Computed values

Q: What does DFT (r2SCAN) give for Zr4GaGe (zirconium gallium germanide) in P4/mcc, no. 124?
A: The absorption of a small sphere in water (400 to 700 nm) is 16 μm²/μm³ and the absorption of a small sphere in water (700 to 1350 nm) is 6.1 μm²/μm³.

Task: estimate the DFT (r2SCAN) result for Cs7O (cesium oxide) in P-6m2, no. 187.
Answer: absorption of a small sphere in water (400 to 700 nm) 11 μm²/μm³ and absorption of a small sphere in water (700 to 1350 nm) 51 μm²/μm³

Q: What does DFT (r2SCAN) give for NiPd3 intermetallic in I4/mmm, no. 139?
A: The absorption of a small sphere in water (400 to 700 nm) is 15 μm²/μm³ and the absorption of a small sphere in water (700 to 1350 nm) is 2.8 μm²/μm³.

Task: estimate the DFT (r2SCAN) result for La2AuSn8 in P4/mmm.
Answer: absorption of a small sphere in water (400 to 700 nm) 13 μm²/μm³ and absorption of a small sphere in water (700 to 1350 nm) 2.6 μm²/μm³

Task: estimate the DFT (r2SCAN) result for MgTaPd2 intermetallic in P4/mmm, no. 123.
Answer: absorption of a small sphere in water (400 to 700 nm) 22 μm²/μm³ and absorption of a small sphere in water (700 to 1350 nm) 4.2 μm²/μm³

Task: estimate the DFT (r2SCAN) result for AgZn3Al2 intermetallic in Pmc21, no. 26.
Answer: absorption of a small sphere in water (400 to 700 nm) 4.7 μm²/μm³ and absorption of a small sphere in water (700 to 1350 nm) 1.6 μm²/μm³

Q: What does DFT (r2SCAN) give for CuMn2S4 (copper manganese sulfide) in Fd-3m, no. 227?
A: The absorption of a small sphere in water (400 to 700 nm) is 19 μm²/μm³ and the absorption of a small sphere in water (700 to 1350 nm) is 9.2 μm²/μm³.

Task: estimate the DFT (r2SCAN) result for Rh2InSi (rhodium indium silicide) in P4/mmm, no. 123.
Answer: absorption of a small sphere in water (400 to 700 nm) 14 μm²/μm³ and absorption of a small sphere in water (700 to 1350 nm) 7.5 μm²/μm³

Q: What does DFT (r2SCAN) give for Hf2MnIr intermetallic in Fm-3m, no. 225?
A: The absorption of a small sphere in water (400 to 700 nm) is 8.7 μm²/μm³ and the absorption of a small sphere in water (700 to 1350 nm) is 3.4 μm²/μm³.

Q: What does DFT (r2SCAN) give for PtAg3Au4 in I4/mmm?
A: The absorption of a small sphere in water (400 to 700 nm) is 26 μm²/μm³ and the absorption of a small sphere in water (700 to 1350 nm) is 4.2 μm²/μm³.

Task: estimate the DFT (r2SCAN) result for BaScO3 (barium scandium oxide) in Pm-3m, no. 221.
Answer: absorption of a small sphere in water (400 to 700 nm) 7.1 μm²/μm³ and absorption of a small sphere in water (700 to 1350 nm) 30 μm²/μm³

Q: What does DFT (r2SCAN) give for Mg2Pt3Ga2 in R-3m?
A: The absorption of a small sphere in water (400 to 700 nm) is 21 μm²/μm³ and the absorption of a small sphere in water (700 to 1350 nm) is 4.2 μm²/μm³.

Task: estimate the r2SCAN+rVV10 result for Y4SiSbTe2 in P2/m.
Answer: absorption of a small sphere in water (400 to 700 nm) 14 μm²/μm³ and absorption of a small sphere in water (700 to 1350 nm) 4.6 μm²/μm³

Task: estimate the DFT (r2SCAN) result for Ca2MgIr2In3 in Cm.
Answer: absorption of a small sphere in water (400 to 700 nm) 20 μm²/μm³ and absorption of a small sphere in water (700 to 1350 nm) 6.4 μm²/μm³

Q: What does DFT (r2SCAN) give for Pd2Zn intermetallic in P-3m1, no. 164?
A: The absorption of a small sphere in water (400 to 700 nm) is 19 μm²/μm³ and the absorption of a small sphere in water (700 to 1350 nm) is 4.4 μm²/μm³.

Q: What does DFT (r2SCAN) give for ZnGa4Al4 in I4/mmm?
A: The absorption of a small sphere in water (400 to 700 nm) is 2.1 μm²/μm³ and the absorption of a small sphere in water (700 to 1350 nm) is 0.66 μm²/μm³.

Task: estimate the r2SCAN+rVV10 result for La2YBi3 intermetallic in I4/mmm, no. 139.
Answer: absorption of a small sphere in water (400 to 700 nm) 11 μm²/μm³ and absorption of a small sphere in water (700 to 1350 nm) 4.4 μm²/μm³

Task: estimate the DFT (r2SCAN) result for PdVS2 in R-3m.
Answer: absorption of a small sphere in water (400 to 700 nm) 21 μm²/μm³ and absorption of a small sphere in water (700 to 1350 nm) 7.0 μm²/μm³

Q: What does DFT (r2SCAN) give for In5Ga4Bi2 intermetallic in C2/m, no. 12?
A: The absorption of a small sphere in water (400 to 700 nm) is 8.3 μm²/μm³ and the absorption of a small sphere in water (700 to 1350 nm) is 2.4 μm²/μm³.

Q: What does DFT (r2SCAN) give for MgAg3ZnAl intermetallic in Cmcm, no. 63?
A: The absorption of a small sphere in water (400 to 700 nm) is 14 μm²/μm³ and the absorption of a small sphere in water (700 to 1350 nm) is 3.5 μm²/μm³.

Q: What does DFT (r2SCAN) give for Mg2PdZn intermetallic in Cmcm, no. 63?
A: The absorption of a small sphere in water (400 to 700 nm) is 19 μm²/μm³ and the absorption of a small sphere in water (700 to 1350 nm) is 3.5 μm²/μm³.

Q: What does DFT (r2SCAN) give for MnFe2B4 (manganese iron boride) in Immm, no. 71?
A: The absorption of a small sphere in water (400 to 700 nm) is 15 μm²/μm³ and the absorption of a small sphere in water (700 to 1350 nm) is 4.7 μm²/μm³.

Q: What does DFT (r2SCAN) give for Ag3Sn intermetallic in Imm2, no. 44?
A: The absorption of a small sphere in water (400 to 700 nm) is 16 μm²/μm³ and the absorption of a small sphere in water (700 to 1350 nm) is 3.1 μm²/μm³.

Task: estimate the DFT (r2SCAN) result for HfZrC2 (hafnium zirconium carbide) in R-3m, no. 166.
Answer: absorption of a small sphere in water (400 to 700 nm) 16 μm²/μm³ and absorption of a small sphere in water (700 to 1350 nm) 6.7 μm²/μm³